{"compound": "Ba2Ru4Ge3As", "space_group": "Amm2", "method": "r2SCAN", "worst-axis resistivity scaling figure of merit ρ_0 × λ [×10⁻¹⁶ Ω m²]": 29.7}
{"compound": "CaCuIn", "space_group": "Pnma", "method": "r2SCAN", "worst-axis resistivity scaling figure of merit ρ_0 × λ [×10⁻¹⁶ Ω m²]": 32.0}
{"compound": "Sr2ZnAl3", "space_group": "Cm", "method": "r2SCAN", "worst-axis resistivity scaling figure of merit ρ_0 × λ [×10⁻¹⁶ Ω m²]": 31.8}
{"compound": "Ir2PdZn4", "space_group": "I4/mmm", "method": "r2SCAN", "worst-axis resistivity scaling figure of merit ρ_0 × λ [×10⁻¹⁶ Ω m²]": 31.2}
{"compound": "V2CrRh9", "space_group": "P4/mmm", "method": "r2SCAN", "worst-axis resistivity scaling figure of merit ρ_0 × λ [×10⁻¹⁶ Ω m²]": 11.0, "transport spin polarization [%]": -12}
{"compound": "CaRhGe3", "space_group": "I4mm", "method": "r2SCAN", "worst-axis resistivity scaling figure of merit ρ_0 × λ [×10⁻¹⁶ Ω m²]": 21.9}
{"compound": "Pd3AgZn", "space_group": "C2/m", "method": "r2SCAN", "worst-axis resistivity scaling figure of merit ρ_0 × λ [×10⁻¹⁶ Ω m²]": 19.0}
{"compound": "PdRhTiSe4", "space_group": "Cm", "method": "r2SCAN", "worst-axis resistivity scaling figure of merit ρ_0 × λ [×10⁻¹⁶ Ω m²]": 33.7}